Computed values

Ta-Nb-Mo compound Ta₅Nb₆Mo (Cmmm) | r²SCAN | energy width ΔE of the hyperbolic window: 0.00 eV | mean interband ε″ (800–2500 nm): 20
Ta₂K₃AsSe₁₁ (Cc), geometry optimized at the r²SCAN+rVV10 level | B3LYP | calculated minimum vertical gap between the valence and conduction bands: 2.42 eV